Simulation summary

pyrite-type CuTe2 / DFT (r2SCAN) / magnetization M 0.00 μB per atom
Al2As2InSb (No. 119) / hybrid DFT (HSE06) / calculated minimum direct energy gap 1.336 eV
AsCl3Sr3 (No. 221), temperature: 300, doping: 20 / scattering in proportion to the density of states in r²SCAN with spin-orbit coupling / S (n-type, 10²⁰ cm⁻³, 300 K, τ ∝ 1/DOS) -107 μV K⁻¹ / thermopower at p = 10²⁰ cm⁻³ and T = 300 K with a scattering rate proportional to the density of states 58 μV K⁻¹
AlCu (No. 187) / RPBE / density of states within about 0.2 eV of the Fermi energy 0.233 states/eV per atom / mean magnitude of the group velocity on the Fermi surface 8.906 10⁵ m/s / directionally averaged bare plasma frequency 6.330 eV / free-carrier plasma energy in the ab plane 6.290 eV / Drude plasma energy ħω_p along the c axis 6.410 eV / mean ρ0 × λ over crystal directions 12.58 10⁻¹⁶ Ω m²
TiSiC2 (R3m) / GW (G0W0 from PBE) / calculated minimum direct energy gap 1.935 eV
CsFeO4V (No. 82) / DFT-PBE / magnetization M 0.57 μB per atom
delafossite CuTaN2 (R-3m), no spin / DFT (r2SCAN) / density 9.15 g/cm^3 / energy of cohesion 6.06 eV/atom
hexagonal NiSb, under 15 GPa / DFT (LDA) / density of states within about 0.2 eV of the Fermi energy 0.423 states/eV per atom